DFT results

Pd3Sc5 (space group P6_3/mcm, #193) by r2SCAN -> electrons outside the atoms per formula unit 0.26